DFT results

Ca₂FeTcO₆ (space group R-3) | r²SCAN+U | net magnetization: 0.3 μB/atom
CsCuS (space group Pnma) | r²SCAN+rVV10 | net magnetization: 0.0 μB/atom
Fe₂Pt₂PdNi₂ (space group C2/m), +0.5% uniaxial deformation along [001] | BEEF-vdW | net magnetization: 1.2 μB/atom
MnInSn (space group Pmmm) | DFT-r2SCAN | net magnetization: 0.0 μB/atom
CaFe₂SnO₆ (space group R3) | r²SCAN+U | net magnetization: 0.0 μB/atom
Y-124 (space group Cmmm) | PBE0 | net magnetization: 0.0 μB/atom
BaW₂O₆ (space group C2/m) | DFT-HSE06 | net magnetization: 0.0 μB/atom
Cu(O₂)F₃ (space group P2/m) | r²SCAN+rVV10 | net magnetization: 0.0 μB/atom
fcc Fe (space group Fm-3m) | DFT-r2SCAN | net magnetization: 2.8 μB/atom; vs observed: Fe (fcc, Fm-3m): saturation moment per atom = 2.5 μB (film, metastable fcc, epitaxial, high-spin, lattice constant 3.65 A)
Ag₄WTe₄ (space group P1) | r²SCAN+rVV10 | net magnetization: 0.0 μB/atom
BaCrS₂ (space group P4/nmm), all spins aligned parallel | DFT (LDA) | net magnetization: 1.0 μB/atom
ReAg8 (space group I4/mmm), on the lattice of RePt8 | vdW-DF2 | net magnetization: 0.2 μB/atom
half-Heusler MnIrSn | LAK (remark: in its own antiferromagnetic order) | net magnetization: 0.0 μB/atom
Co4SiGe (space group Pmc21) | DFT-PBEsol | net magnetization: 0.2 μB/atom
CrTa₂Se₂S₄ (space group R3m) | r²SCAN+rVV10 | net magnetization: 0.0 μB/atom
HfZrMoO₆ (space group Cm) | DFT-HSE06 | net magnetization: 0.2 μB/atom
LaAg₃S₃ (space group R-3) | DFT-HSE06 | net magnetization: 0.0 μB/atom
TiB (space group Pnma) | DFT-r2SCAN | net magnetization: 0.0 μB/atom
CrSnTe3 (space group P21/m) | r²SCAN+rVV10 | net magnetization: 0.6 μB/atom
Nb₄Ge₃ (space group Pbam) | DFT-r2SCAN | net magnetization: 0.0 μB/atom
Co₄PtCu (space group Pmm2) | DFT-PBEsol | net magnetization: 1.2 μB/atom
LiCrSb₄O₈ (space group P-4b2) | DFT-r2SCAN (remark: the magnetic order is undecided) | net magnetization: 0.2 μB/atom
W₂VSe₄Te₂ (space group P3m1), -1% biaxial strain parallel to (0001) | r²SCAN+D3(BJ) | net magnetization: 0.1 μB/atom
Nb2BN (space group Cmcm) | DFT-r2SCAN | net magnetization: 0.0 μB/atom